Calculated properties

CaIn2Se4 in No. 66; r²SCAN+rVV10; total magnetic moment 0.00 μB per formula unit
CsFe2F6 in C2/m; r²SCAN+U; magnetic moment 0.00 μB/formula unit
CoCr3 in No. 223; mBEEF; total magnetic moment 2.67 μB per formula unit
hexagonal HoMnO3 in No. 185; revPBE+D3 (remark: 4f moments left out); total magnetic moment per formula unit 1.33 μB
B3CoMn in No. 63; DFT-r2SCAN; net magnetic moment 0.00 μB per formula unit
IPZn2 in No. 122; DFT-r2SCAN; net magnetic moment 0.00 μB per formula unit
Ca2H5Rh2 in No. 123; DFT-r2SCAN; total magnetic moment 0.00 μB per formula unit
CMo4 in No. 4; DFT-r2SCAN; net moment per formula unit 0.00 μB
CdMnO5Sr2 in No. 71; DFT-PBEsol (remark: not the ground state); magnetic moment 3.00 μB per formula unit
BaBiKO6Te in No. 146; DFT-r2SCAN; magnetic moment 0.00 μB per formula unit
CsKAl2Si2 in P4mm; DFT-r2SCAN; total magnetic moment per formula unit 0.00 μB
CIn7Nb2 in No. 164; DFT-r2SCAN; total magnetic moment 0.00 μB per formula unit
LaSi2Tc4 in No. 65; DFT-PBE; net moment 0.00 μB/formula unit
BKN2Na2 in No. 139; DFT-HSE06; magnetic moment per formula unit 0.00 μB
Ag3Au2K in No. 191; DFT-r2SCAN; total spin moment per formula unit 0.00 μB
Ba2PdTe4 in No. 71; DFT-PBEsol; net moment per formula unit 0.00 μB